Computed values

With r2SCAN, we obtain for RbPb26Se26F in Fm-3m a magnetic moment of 0.00 μB per formula unit.

With LDA, we obtain for RaBa3O4 in Pm-3m a total spin moment of 0.00 μB/formula unit.

Calculations on Y2Ni3Rh in R-3m with r2SCAN yield a magnetic moment of 0.00 μB per formula unit.

Calculations on Zn2GaSbN4 in I-4 with r2SCAN yield a magnetic moment of 0.00 μB/formula unit.

Calculations on LiYPtSn in F-43m with PBE yield a net moment of 0.00 μB/formula unit.

Calculations on MnRu6Si5 in P-3m1 with r2SCAN yield a magnetic moment of 4.03 μB/formula unit.

With r2SCAN+U, we obtain for cadmium pyrovanadate in P-31m a net magnetisation per formula unit of 0.00 μB.

With PBE, we obtain for NdRhAl4Si2 in P4/mmm (remark: 4f moments left out) a total spin moment of 0.00 μB per formula unit.

With r2SCAN+rVV10, we obtain for LiCrTeSe in R3m a net magnetic moment of 0.00 μB per formula unit.

Calculations on KCuAlF6 in P-42_1m with r2SCAN+rVV10 yield a magnetic moment of 0.00 μB/formula unit.

Calculations on lithium nickel oxide in C2/m with r2SCAN (remark: the magnetic order is undecided) yield a magnetic moment of 0.00 μB per formula unit.

With r2SCAN, we obtain for Lu12Zr11PO41N in Cm a total spin moment per formula unit of 0.00 μB.

Calculations on spinel Y2MgTe4 with r2SCAN+rVV10 yield a total magnetic moment of 0.00 μB/formula unit.

With r2SCAN, we obtain for CaNi4P3 in P4/mmm a total magnetic moment of 0.00 μB/formula unit.

Calculations on UNpO6 in Fm-3m with r2SCAN (remark: the magnetic order is undecided) yield a total spin moment of 1.00 μB/formula unit.

Calculations on GeRuO4 in P2_1/c with r2SCAN yield a total spin moment per formula unit of 0.00 μB.

Calculations on KRuO3 in P2_1/c with PBEsol (remark: doubtful: the cell isn't fully relaxed) yield a net moment per formula unit of 0.2 μB.

Calculations on Fe7Pt4Ni3 in Pm with TPSS (remark: another spin order may be lower) yield a total spin moment of 22.74 μB per formula unit.

With r2SCAN, we obtain for Mg5RuTe36O78 in P3 a magnetic moment of 0.00 μB/formula unit.

Calculations on Ti3VO8 in C222 with PBEsol+U yield a magnetic moment of 1.00 μB/formula unit.

With HSE06, we obtain for Zn2FeSbO6 in R3 a total spin moment of 0.00 μB per formula unit.

With r2SCAN+rVV10, we obtain for KSiHS in P2_1/m a total magnetic moment of 0.00 μB/formula unit.

Calculations on AsCl5 in R3m with r2SCAN+D3 yield a net moment per formula unit of 0.00 μB.

With rVV10+U, we obtain for TiV2NbO8 in Pm (remark: another spin order may be lower) a net magnetic moment of 2.88 μB per formula unit.

With r2SCAN, we obtain for M'-type dysprosium tantalate (remark: 4f moments left out) a net magnetisation per formula unit of 0.00 μB.

Calculations on RbCrSnSe4 in Pm with r2SCAN+rVV10 yield a total spin moment of 0.00 μB/formula unit.

Calculations on TiCrPd14 in P4/mmm with r2SCAN yield a total spin moment of 0.00 μB per formula unit.

Calculations on Ni3Ga2GeSi3 in Pmmn with r2SCAN yield a magnetic moment of 0.00 μB/formula unit.

Calculations on KGd2Cl4 in C2/m with r2SCAN yield a net magnetisation per formula unit of 0.00 μB.

With r2SCAN, we obtain for LiCa3Ni4H12 in Im-3m a magnetic moment per formula unit of 0.00 μB.

Calculations on L12 MnNi3 in Pm-3m with PBEsol yield a total magnetic moment of 4.54 μB per formula unit.

With r2SCAN, we obtain for Ti2W7N10 in I4/mmm a magnetic moment of 0.00 μB/formula unit.